MACE-MPA-0 (machine-learned potential) predicts that TiCrMnAl [F-43m] has a bulk modulus of 125 GPa. r²SCAN+rVV10 predicts that MgCd3S4 [I-42m] has a bulk modulus of 62 GPa. PET-OMat-S (machine-learned potential) gives Nb8MnReMo2 [C2/m] a bulk modulus of 200 GPa. r²SCAN predicts that ScMoGe [P-62m] has a bulk modulus of 142 GPa.